Calculated properties

Formula; Space group; System; Theory; Sommerfeld constant [mJ/(mol K²)]
Hf3NbC4; P4/mmm; on the lattice of Hf3ZrC4; PBEsol+DMFT; 4.032